Simulation summary

compound & symmetry & system & theory & hole DOS effective mass (G0W0) [m_0] \\
\hline
ScInTe$_{3}$ & R3m & start: r²SCAN, carriers: holes & G0W0@r²SCAN, with spin-orbit coupling where it matters, at 300 K & 0.67 \\